First-principles data

At the r²SCAN level, monoclinic nickel aluminum germanide (Ni4AlGe3) in Cm, No. 8 shows a width of hyperbolic range of 0.00 eV and a mean interband ε2 from 800 to 2500 nm of 27. At the r²SCAN level, Ti2AuZn in Pmmm shows a width of hyperbolic range of 0.00 eV and a mean interband ε2 from 800 to 2500 nm of 33.